Within r2SCAN, orthorhombic intermetallic BaAg4 in Fmmm, orthorhombic is found to have a resistivity times mean free path along worst axis of 51.2 ×10⁻¹⁶ Ω m².
cubic lanthanum plutonium oxide La2Pu2O7 in Fd-3m, cubic was studied in r2SCAN+U, where its energy above hull equals 23 meV/atom and its density equals 8.40 g/cm³.
Within r2SCAN+rVV10, orthorhombic intermetallic MgCuIn2 in Cmcm, orthorhombic is found to have a bulk modulus of 70 GPa.
Within r2SCAN+U shifted to the HSE06 gap, rhombohedral SrCrTi(PO4)3 in R3c, rhombohedral is found to have a refractive index at 589 nm (across c) of 1.78 and a refractive index at 589 nm (along c) of 1.82.
cubic SiP4Se8 in F-43m, cubic was studied in r2SCAN+rVV10, where its net magnetic moment equals 0.0 μB per atom.
Within r2SCAN+rVV10, monoclinic zirconium tin platinum selenide ZrSnPtSe6 in Cm, monoclinic is found to have a hole mass (harmonic mean over directions) of 0.515 m_e.
Within r2SCAN, tetragonal intermetallic Hf2Cu3Au in P4mm, tetragonal is found to have a calculated band gap with spin-orbit coupling of 0.00 eV.
CuMgP2O7 in C2 was studied in HSE06, where its sizes of the largest moments within atomic spheres (Cu) equals 0.80 μB.